Computed values

| Formula | Functional | Result |
|---|---|---|
| Pm-3m FeRh(110) on P42/mnm MgF2(110) | r2SCAN+rVV10 | shortest nearest-neighbour distance across the interface 2.16 Å; dipole-induced potential shift at the interface 0.26 eV |
| tetragonal Ga₂AsP (001) [zincblende (100)]/orthorhombic SrBi₂Ta₂O₉ (100) | r2SCAN+rVV10 | shortest nearest-neighbour distance across the interface 1.87 Å |
| Fm-3m Pd(111) on R-3m Bi2Te3(0001) | r2SCAN+rVV10 | shortest nearest-neighbour distance across the interface 2.56 Å |
| cubic TiW (111) [bcc (111)]/hexagonal C (0001) | r2SCAN+rVV10 | shortest nearest-neighbour distance across the interface 2.19 Å |